According to r2SCAN+rVV10, Br1 Er1 I2 (C2/m) (remark: 4f levels left out) has an energy above the hull (EAH) of 9 meV atom⁻¹, a crystal density of 5.26 g/cc and a ΔEf with SOC of -1.750 eV per atom.

According to r2SCAN+U, Li4MnFe3(BO3)4 (P1) has an energy above the hull (EAH) of 2 meV atom⁻¹ and a crystal density of 3.43 g/cc.

According to r2SCAN+U+rVV10, Bi1 Cl6 Cs1 Fe1 (C2) has an energy above the hull (EAH) of 46 meV atom⁻¹, a crystal density of 3.34 g/cc and a ΔEf with SOC of -1.382 eV per atom.

According to r2SCAN+U, Ca3CoMnO6 (C2/c) has an energy above the hull (EAH) of 0.0 meV atom⁻¹ and a crystal density of 4.32 g/cc.

At the r2SCAN level, Ge1 Pt1 Te1 (Pbca) shows an energy above the hull (EAH) of 0.0 meV atom⁻¹, an atomisation energy per atom of 4.45 eV per atom, a crystal density of 10.29 g/cc and a ΔEf with SOC of -0.487 eV per atom.

At the r2SCAN level, Ge1 Si1 (P2₁) shows an energy above the hull (EAH) of 8 meV atom⁻¹, an atomisation energy per atom of 4.27 eV per atom and a crystal density of 3.91 g/cc.

At the r2SCAN+U level, PmPuO4 (R-3m) (remark: 4f levels left out) shows an energy above the hull (EAH) of 0.0 meV atom⁻¹, a crystal density of 9.47 g/cc and a total magnetic moment without the 4f contribution of 3 μB per formula unit.

At the r2SCAN level, Rb3WH7 (Fmm2) shows an energy above the hull (EAH) of 59 meV atom⁻¹, an atomisation energy per atom of 2.60 eV per atom, a crystal density of 4.06 g/cc and a ΔEf with SOC of -0.183 eV per atom.

According to r2SCAN+U, Mg3Cr2Si3O12 (Ia-3d) has an energy above the hull (EAH) of 49 meV atom⁻¹ and a crystal density of 3.85 g/cc. Experimentally, it has a density of 3.85 g/cm³ (knorringite (garnet)).

According to r2SCAN+U, Cs2 F6 Li1 Ni1 (C2/m) has an energy above the hull (EAH) of 12 meV atom⁻¹ and a crystal density of 4.45 g/cc.

At the r2SCAN+rVV10 level, Ca1 Eu1 P2 Rb2 (P-4m2) shows an energy above the hull (EAH) of 34 meV atom⁻¹, an atomisation energy per atom of 3.16 eV per atom and a crystal density of 3.50 g/cc.

According to r2SCAN+U+rVV10, MnIn2SnI6 (R3) has an energy above the hull (EAH) of 72 meV atom⁻¹, a crystal density of 4.85 g/cc and a ΔEf with SOC of -0.529 eV per atom.

According to r2SCAN, I1 O6 Rb2 Y1 (R-3m) has an energy above the hull (EAH) of 27 meV atom⁻¹, an atomisation energy per atom of 4.20 eV per atom, a crystal density of 4.96 g/cc and a ΔEf with SOC of -1.797 eV per atom.

At the r2SCAN level, Zn2Ga2O5 (R3m) shows an energy above the hull (EAH) of 89 meV atom⁻¹, an atomisation energy per atom of 4.38 eV per atom and a crystal density of 5.94 g/cc.

At the r2SCAN+U level, Ba6NpO8 (Fm-3m) shows an energy above the hull (EAH) of 19 meV atom⁻¹ and a crystal density of 6.07 g/cc.

According to r2SCAN+rVV10, Cl1 F2 I3 Tl6 (C2/m) has an energy above the hull (EAH) of 66 meV atom⁻¹, an atomisation energy per atom of 2.93 eV per atom, a crystal density of 7.36 g/cc and a ΔEf with SOC of -1.044 eV per atom.

According to r2SCAN, Ag1 F4 Mg1 (P2₁/c) has an energy above the hull (EAH) of 41 meV atom⁻¹, an atomisation energy per atom of 3.89 eV per atom and a crystal density of 4.61 g/cc.

At the r2SCAN+U level, Fe3 O14 P4 (P1) shows an energy above the hull (EAH) of 70 meV atom⁻¹ and a crystal density of 3.10 g/cc.

According to r2SCAN+rVV10, Cl6 Hg1 K2 Np1 (R3) has an energy above the hull (EAH) of 120 meV atom⁻¹, an atomisation energy per atom of 3.53 eV per atom, a crystal density of 3.42 g/cc and a ΔEf with SOC of -1.978 eV per atom.

According to r2SCAN, Li3Ho3ZrS8 (R-3m) (remark: 4f levels left out) has an energy above the hull (EAH) of 0.0 meV atom⁻¹ and a crystal density of 4.52 g/cc.

According to r2SCAN, Ac2 Bi1 H3 (C2/m) has an energy above the hull (EAH) of 21 meV atom⁻¹, an atomisation energy per atom of 3.59 eV per atom, a crystal density of 8.48 g/cc and a ΔEf with SOC of -0.856 eV per atom.

At the r2SCAN+rVV10 level, C₂₄H₁₄O (P2₁) shows an energy above the hull (EAH) of 167 meV atom⁻¹, an atomisation energy per atom of 5.67 eV per atom and a crystal density of 1.49 g/cc.

According to r2SCAN+rVV10, In1 Se3 Y1 (R3m) has an energy above the hull (EAH) of 27 meV atom⁻¹, an atomisation energy per atom of 4.42 eV per atom and a crystal density of 5.08 g/cc.

At the r2SCAN+U level, Al1 O12 Pu3 Rb2 (C2/m) shows an energy above the hull (EAH) of 115 meV atom⁻¹ and a crystal density of 6.29 g/cc.